First-principles data

We ran r2SCAN+U on inverse spinel Mg2TiO4 (Imma, no. 74) and found that its calculated min. direct gap is 3.31 eV.

When trigonal Rb2LiAlF6 (P-3m1, no. 164) is calculated with r2SCAN0, the calculated min. direct gap is 10.86 eV, the D_calc is 3.69 g/cc and the signed distance to the hull of all other phases (positive above) is 22 meV atom⁻¹.